{"formula": "Sb (0001)/rock salt-structured KCl (001)", "xc": "r2SCAN+rVV10", "remark": "this method failed a lab check: a work of adhesion's change between two substrates", "interfacial cleavage energy [J m-2]": 0.17, "interfacial work of adhesion (bounded above by 2γ of the metal) [J m-2]": 0.17, "wetting angle [degrees]": 116}
{"formula": "SrHg (110) (Pm-3m)/InF3 (01-12) (R-3c) interface", "xc": "r2SCAN+rVV10", "remark": "this method failed a lab check: work of separation", "work of separation (WoS) [J m-2]": 2.27}
{"formula": "Fm-3m Cs2SnCl6(110) on Fd-3m Bi2Sn2O7(110)", "xc": "r2SCAN+rVV10", "work of separation (WoS) [J m-2]": 0.461, "shortest film–substrate distance [Å]": 2.96, "interface dipole [eV]": -0.249}
{"formula": "Au (110) (Fm-3m)/Nd2S3 (101) (Pnma) interface", "xc": "r2SCAN+rVV10", "remark": "this method failed a lab check: work of separation", "work of separation (WoS) [J m-2]": 1.10}